DFT results

When TlAgCd₂Se₄ (I-42m, no. 121) is calculated with r2SCAN, the magnetic moment per formula unit is 0.00 μB.
When CdAl₂SnAs₄ (I-4, no. 82) is calculated with r2SCAN+rVV10, the magnetic moment per formula unit is 0.00 μB.
When BaRu2Sb2 (I4/mmm) is calculated with r2SCAN+rVV10, the magnetic moment per formula unit is 0.00 μB.
We ran r2SCAN on CrFeCo₂ (P4/mmm, no. 123) and found that its magnetic moment per formula unit is 1.83 μB.